Q: What does DFT (r2SCAN) give for Co₃Ni₇ (space group C2/m, #12)?
A: The net magnetization is 1.08 μB/atom.

Q: What does hybrid DFT (HSE06) give for Ru₂Rh₄CoCu (space group C222, #21)?
A: The net magnetization is 0.77 μB/atom.

Task: estimate the DFT (r2SCAN) result for LaTiGe (space group P4/nmm, #129).
Answer: net magnetization 0.00 μB/atom

Task: estimate the DFT-PBEsol result for HfNi2Si2 (space group I4/mmm).
Answer: net magnetization 0.00 μB/atom